| compound | symmetry | functional | valence-band effective DOS at 300 K [cm^-3] | energy separation to the next valence band of the same spin [eV] | absolute energy difference between the majority- and minority-spin VBMs [eV] |
|---|---|---|---|---|---|
| trigonal Rb3YPu2O9 | P3m1, no. 156 | r2SCAN | 6.1e+20 | 0.03 | 0.96 |